We ran r²SCAN+rVV10 on TlScAl4CSe6 in F-43m and found that its magnetic moment is 0.00 μB/atom.
When the Ta-Pd-Pt compound Ta$_2$PdPt$_9$ in P4/mmm is calculated with r2SCAN, the states at the Fermi level is 0.58 per eV per atom.
We ran r²SCAN with spin–orbit coupling on the radium fluoride RaF$_4$ in R$\bar{3}$m and found that its valence spin splitting is 0.00 meV, its valence spin splitting coefficient α is 0.00 eV Å, its conduction spin splitting is 0.00 meV and its conduction spin splitting coefficient α is 0.00 eV Å.
We ran r²SCAN with HSE06 band edges on Si on Cu's site in La3CuSiS7 in P63 (remark: further charges may be stable) and found that its transition level above valence band (+3/+2) is 0.96 eV, its transition level below conduction band (+3/+2) is 1.71 eV, its transition level above valence band (+2/+1) is 1.60 eV, its transition level below conduction band (+2/+1) is 1.07 eV, its transition level above valence band (+1/-1) is 2.45 eV and its transition level below conduction band (+1/-1) is 0.22 eV.
When the sodium titanium chloride Na$_2$Ti$_3$Cl$_8$ in C2/m (T = 300 K) is calculated with r²SCAN+U, the frequency below which heat is carried (50%) is 44 cm-1 and the frequency below which heat is carried (90%) is 120 cm-1.
We ran r2SCAN on the yttrium silver germanide YAg$_2$Ge$_2$ in I4/mmm (remark: metallic, and in good metals electrons carry most of the heat) and found that its bulk over shear modulus is 2.22, its longitudinal sound speed is 4.42 km/s, its transverse sound speed is 2.34 km/s, its mean sound speed is 2.62 km/s, its Debye temperature is 289 K and its minimum lattice thermal conductivity is 0.70 W/(m K).
When Sn on the Sr site (Sn$_{\mathrm{Sr}}$) in strontium tin sulfide SrSnS$_3$ in Pnma (at the defect's most favorable μ limit) is calculated with r²SCAN with HSE06 band edges (remark: further charges may be stable), the formation energy with Fermi level at valence band top (charge +2) is 0.56 eV, the formation energy with Fermi level at valence band top (charge +1) is 0.36 eV and the formation energy with Fermi level at valence band top (charge 0) is 0.27 eV.
When the vanadium molybdenum carbide VMoC in P3m1 is calculated with r2SCAN, the shear modulus is 153 GPa, the Young's modulus is 384 GPa, the Poisson ratio is 0.25, the density is 7.57 g/cm³, the hydrostatic bulk modulus is 260 GPa and the universal anisotropy index is 0.40.